Simulation summary

We ran Boltzmann equation in r²SCAN+rVV10 on cubic Ir2 Se4 Zn1 in #227 (temperature: 300) and found that its isotropic average of the lattice thermal conductivity tensor at room temperature (Boltzmann transport, r2SCAN meta-GGA) is 18.90 W/(m·K), its smallest eigenvalue of the κL tensor at room temperature (r2SCAN-BTE) is 18.90 W/(m·K), its r2SCAN Boltzmann-transport lattice thermal conductivity anisotropy (highest/lowest direction) at room temperature is 1.00, its mean ratio of phonon line width to phonon frequency at room temperature (DFT-BTE, r2SCAN) is 0.90 % and its relative coherence contribution to the lattice thermal conductivity at room temperature (BTE, r2SCAN) is 1.00 %.